Simulation summary

orthorhombic ordered Sc7Zr0.5Ti0.5 (space group Amm2)
functional: r2SCAN
unit cell volume: 777.9 Å³
number of atoms in the cell: 32
volume per atom: 24.31 Å³

cadmoselite (cadmium(II) selenide)
functional: LDA
conventional cell volume: 110.2 Å³
number of atoms in the cell: 4

Mo3Rh2Pt (space group P4/mmm)
functional: SevenNet-0 (machine-learned potential)
cell volume V: 90.52 Å³
number of formula units Z: 1
volume per atom: 15.09 Å³

monoclinic MgCu2SiTe3Se (space group Cm)
functional: HSE06
unit cell volume (Z = 2): 423.8 Å³

trigonal SrMnCuP2 (space group P3m1)
functional: r2SCAN
unit cell volume: 98.70 Å³
number of atoms in the cell: 5

orthorhombic ordered TiGe0.5Si0.5 (space group C222)
functional: r2SCAN
volume of the conventional unit cell (8 atoms): 131.9 Å³

KEuHfWO6 (space group F-43m)
functional: PBEsol
unit cell volume: 516.2 Å³
number of formula units Z: 4
volume per atom: 12.91 Å³

Ba3La2Ge2S4 (space group R-3m)
functional: r2SCAN+rVV10
unit-cell volume (hexagonal axes): 945.1 Å³
number of formula units Z: 3

orthorhombic Nb5Ir (space group Cmmm)
functional: HSE06
volume of the conventional unit cell: 204.0 Å³
number of formula units Z: 2
volume per atom: 17.00 Å³

hexagonal Li2SeO (space group P6_3mc)
functional: WC
unit cell volume: 107.8 Å³
number of formula units Z: 2
volume per atom: 13.47 Å³

1T-zirconium(IV) sulfide
functional: optB86b-vdW
volume of the unit cell: 67.38 Å³
number of atoms in the cell: 3
volume per atom: 22.46 Å³

rhombohedral Mg2Zn3S4Te (space group R3m)
functional: r2SCAN
volume of the unit cell (hexagonal axes, 30 atoms): 677.8 Å³
volume per atom: 22.59 Å³

monoclinic RbBr2 (space group C2/m)
functional: SG4
cell volume V (Z = 4): 495.9 Å³

Tm6FeBi2 (space group P-62m)
functional: r2SCAN
unit cell volume: 239.8 Å³
number of atoms in the cell: 9

cubic strontium cobaltate
functional: PBEsol
unit-cell volume: 54.05 Å³
number of atoms in the cell: 5

tetragonal LiAgIn2Se4 (space group I-4)
functional: r2SCAN+D3(BJ)
conventional cell volume (16 atoms): 426.5 Å³